Simulation summary

BeSnAsP (110) surface (space group I2_12_12_1, orthorhombic), As termination above BeSn and, on the other side, P termination above BeSn
functional: r2SCAN
average surface formation energy: 0.90 J/m2
lowest empty surface level below the bottom of the conduction band: 0.45 eV
directionally averaged mean tensile surface stress f: 0.5 N/m

millerite (NiS), (02-21) facet, Ni termination above 2 S and, on the other side, S termination above 2 Ni
functional: r2SCAN
average surface formation energy: 0.65 J/m2
directionally averaged mean tensile surface stress f: 1.4 N/m

Sr3Pd2Sb4 (100) surface (space group C2/m, monoclinic), Sb termination above Sb and, on the other side, Sr termination above Pd
functional: r2SCAN+rVV10
average surface formation energy: 0.87 J/m2
directionally averaged mean tensile surface stress f: 0.4 N/m

Ni2FePdO6 (0001) surface (space group R3, rhombohedral), Ni termination above 3 O
functional: r2SCAN
average surface formation energy: 1.04 J/m2
directionally averaged mean tensile surface stress f: -1.0 N/m

CaGe2 (10-11) surface (space group P6_3mc, hexagonal), half a plane of Ca termination above Ge
functional: r2SCAN
average surface formation energy: 0.88 J/m2
directionally averaged mean tensile surface stress f: 0.5 N/m

SrAg2InGe (space group Imm2), (011) surface, ending in half a plane of Sr over Ag and, on the other side, ending in half a plane of Sr over In
functional: r2SCAN
average surface formation energy: 0.90 J/m2
directionally averaged mean tensile surface stress f: 0.1 N/m

Si2BP (space group I-42d), (101) surface, ending in Si over P and, on the other side, ending in P over Si
functional: r2SCAN
average surface formation energy: 1.78 J/m2
directionally averaged mean tensile surface stress f: 2.7 N/m

VFe4AlSi2 (0001) surface (space group R-3m, rhombohedral), Al termination above Fe and, on the other side, Fe termination above Si
functional: r2SCAN
average surface formation energy: 3.11 J/m2
directionally averaged mean tensile surface stress f: 2.7 N/m

Y3Mg2Au3In (011) surface (space group Amm2, orthorhombic), YMg termination above Au and, on the other side, In termination above Au
functional: r2SCAN
average surface formation energy: 1.24 J/m2
directionally averaged mean tensile surface stress f: 0.7 N/m

HoAu3Al7 (10-11) surface (space group R-3c, rhombohedral), Al termination above AuAl
functional: r2SCAN
average surface formation energy: 1.35 J/m2
directionally averaged mean tensile surface stress f: 0.5 N/m

Bi4V2O11 (111) surface (space group Cm, monoclinic), half a plane of O termination above Bi and Bi
functional: r2SCAN
average surface formation energy: 0.47 J/m2
filled surface-state position with respect to the VB maximum: 0.12 eV
lowest empty surface level below the bottom of the conduction band: 0.43 eV
directionally averaged mean tensile surface stress f: 0.3 N/m

Mg2CoRh5B2 (space group P4/mbm), (210) surface, ending in Mg over CoRh2 (out of CoRh3) and Mg and, on the other side, ending in Mg over Rh (out of CoRh3) and Mg
functional: r2SCAN
average surface formation energy: 2.11 J/m2
directionally averaged mean tensile surface stress f: 1.6 N/m

Y3NiPt2Zn3 (10-10) surface (space group P-62m, hexagonal), Pt termination above Y and, on the other side, Zn termination above YNiZn
functional: r2SCAN
average surface formation energy: 1.30 J/m2
directionally averaged mean tensile surface stress f: 0.4 N/m

Ca2LaAg2Al7 (space group R-3m), (0001) surface, ending in Al over Ca and, on the other side, ending in Ca over 3 Al
functional: r2SCAN
average surface formation energy: 1.07 J/m2
directionally averaged mean tensile surface stress f: 1.3 N/m

Ti3Se4 (10-10) surface (space group P6_3/m, hexagonal), Ti termination above Se and, on the other side, Se termination above Se and Se
functional: r2SCAN
average surface formation energy: 0.62 J/m2
directionally averaged mean tensile surface stress f: 0.1 N/m

Fe6SnSi (space group P4/mmm), (101) surface, ending in Fe over 2 Fe and, on the other side, ending in Fe over SnSi
functional: r2SCAN
average surface formation energy: 1.86 J/m2
directionally averaged mean tensile surface stress f: 1.2 N/m

ordered Mg0.8Cd0.2Te (10-10) surface (space group P3m1, trigonal), Mg5Te5 termination above Mg3Cd2Te5 and, on the other side, Mg3Cd2Te5 termination above Mg5Te5
functional: r2SCAN+rVV10
average surface formation energy: 0.41 J/m2
directionally averaged mean tensile surface stress f: 0.1 N/m

C12H12Dy2N2O16 (100) surface (space group P-1, triclinic), H (out of CH) termination above H (out of HN), H, half a plane of O, N (out of HN), C, C, CHO (out of CH2O) and 2 O and, on the other side, H (out of CH2O) termination above CH, H (out of HN), H, H, half a plane of O, H, N (out of HN), C (out of CH) and C
functional: r2SCAN+rVV10
average surface formation energy: 0.44 J/m2
directionally averaged mean tensile surface stress f: 0.0 N/m

Y8SiAs4S3 (space group R-3m), (0001) surface, ending in half a plane of Y over SiS3 and, on the other side, ending in half a plane of Y over 4 As
functional: r2SCAN
average surface formation energy: 1.69 J/m2
directionally averaged mean tensile surface stress f: -0.5 N/m

LaNiIn4 (010) surface (space group Cmcm, orthorhombic), 2 In termination above In and, on the other side, In termination above La
functional: r2SCAN
average surface formation energy: 0.92 J/m2
directionally averaged mean tensile surface stress f: 0.8 N/m

CeErS3 (001) surface (space group P2_1/m, monoclinic), Ce termination above S and, on the other side, S termination above Er
functional: r2SCAN
average surface formation energy: 0.67 J/m2
directionally averaged mean tensile surface stress f: 0.7 N/m

spinel MnFe2O4 (space group Fd-3m), (100) surface, ending in half a plane of Mn over 2 O
functional: r2SCAN+U
average surface formation energy: 1.27 J/m2
directionally averaged mean tensile surface stress f: 1.1 N/m

CeAu4Cd2 (110) surface (space group I4/mmm, tetragonal), CeAu2 termination above Au and, on the other side, Au termination above 2 Cd
functional: r2SCAN
average surface formation energy: 0.89 J/m2
directionally averaged mean tensile surface stress f: 1.6 N/m

LaSi10 (10-10) surface (space group P6_3/mmc, hexagonal), 2 Si termination above 2 Si and Si and, on the other side, Si termination above La
functional: r2SCAN
average surface formation energy: 0.83 J/m2
directionally averaged mean tensile surface stress f: 1.8 N/m

MnIn4SnS8 (02-21) surface (space group R3m, rhombohedral), 2 S (out of 3 S) termination above S and, on the other side, S (out of 3 S) termination above Mn
functional: r2SCAN
average surface formation energy: 0.38 J/m2
directionally averaged mean tensile surface stress f: 1.2 N/m

HgZn3Te4 (space group Pmn21), (100) surface, ending in HgZnTe2 over Te and, on the other side, ending in Te over 2 Zn
functional: r2SCAN+rVV10
average surface formation energy: 0.34 J/m2
directionally averaged mean tensile surface stress f: 0.3 N/m

Ca2AuGa7 (001) surface (space group P4mm, tetragonal), Ga termination above 2 Ga, Ga, Ca and Au and, on the other side, Ca termination above Ga
functional: r2SCAN
average surface formation energy: 1.05 J/m2
directionally averaged mean tensile surface stress f: 0.4 N/m

Ag2ZnSnTe3S (010) surface (space group Cm, monoclinic), half a plane of Ag termination above Te and, on the other side, half a plane of Ag termination above ZnSnTeS
functional: r2SCAN+rVV10
average surface formation energy: 0.48 J/m2
directionally averaged mean tensile surface stress f: 0.9 N/m

Y9Al3O2 (space group P-3m1), (10-10) surface, ending in YAl over 2 Y and, on the other side, ending in 2 Y over YAlO, 2 Y and YAlO
functional: r2SCAN
average surface formation energy: 1.21 J/m2
directionally averaged mean tensile surface stress f: 1.1 N/m

MoRu3 (space group P-6m2), (10-10) surface, ending in MoRu over 2 Ru and, on the other side, ending in 2 Ru over MoRu
functional: r2SCAN
average surface formation energy: 2.81 J/m2
directionally averaged mean tensile surface stress f: 4.0 N/m

HgCd4Te5 (space group R3m), (11-23) surface, ending in Te over Cd, Te, Cd, Te, Cd, Te and Cd and, on the other side, ending in Hg over Te
functional: r2SCAN+rVV10
average surface formation energy: 0.40 J/m2
directionally averaged mean tensile surface stress f: 0.2 N/m

Zn2InSbO6 (10-14) surface (space group R3, rhombohedral), half a plane of O termination above O, O and 2 Zn and, on the other side, half a plane of O termination above O and 2 O
functional: r2SCAN
average surface formation energy: 1.37 J/m2
directionally averaged mean tensile surface stress f: 1.9 N/m